La$_{3}$Pt$_{8}$Ge$_{3}$ (space group C2/m) by r2SCAN meta-GGA → (ρλ)_max (worst transport axis) 33.1 ×10⁻¹⁶ Ω m²
Fe$_{5}$Co (space group P2/m) by r2SCAN meta-GGA → (ρλ)_max (worst transport axis) 10.1 ×10⁻¹⁶ Ω m², transport spin polarisation 59 %